DFT results

* copper indium oxide Cu6InO8 (Fm-3m): r2SCAN, harmonic, at constant volume harmonic heat capacity at 298 K by r2SCAN 291 J/(mol K)
* WFeIr6 intermetallic (P4/mmm): r2SCAN energy above hull 0.0 meV/atom, cohesive energy 7.19 eV/atom, states at Fermi level 0.58 per eV per atom, unenhanced Sommerfeld coefficient 10.96 mJ/(mol K²), density 20.41 g/cm³, formation energy with spin-orbit coupling -0.261 eV/atom
* TiVRu2 (P4/mmm): r2SCAN mean linear thermal expansion coefficient at 300 K 7.304 10⁻⁶/K, mean Grüneisen parameter at 300 K 1.946, heat capacity at constant pressure at 300 K 95.72 J/(mol K), entropy at 298.15 K 115.40 J/(mol K)
* Hf2MnRh intermetallic (P4/mmm): PBEsol+DMFT electronic heat capacity coefficient γ 2.720 mJ/(mol K²)
* Heusler NbCo2Al, -1% [001] uniaxial strain: PBEsol+DMFT electronic heat capacity coefficient γ 25.612 mJ/(mol K²)
* amorphous Ta2O5-doped ZrO2 (19.8 mol% Ta2O5): r2SCAN+rVV10 (remark: a learned potential made the glass) vibrational entropy at 300 K 2.32 k_B per atom, zero-point energy 69.6 meV/atom
* Ba2La4As3N2 (I4/mmm): r2SCAN+rVV10 energy above hull 64 meV/atom, cohesive energy 5.15 eV/atom, states at Fermi level 0.27 per eV per atom, unenhanced Sommerfeld coefficient 7.0 mJ/(mol K²), density 5.84 g/cm³
* Ca2ScTcO6 (P21/c): r2SCAN energy above hull 0.0 meV/atom, cohesive energy 6.06 eV/atom, states at Fermi level 0.17 per eV per atom, unenhanced Sommerfeld coefficient 4.1 mJ/(mol K²), density 4.46 g/cm³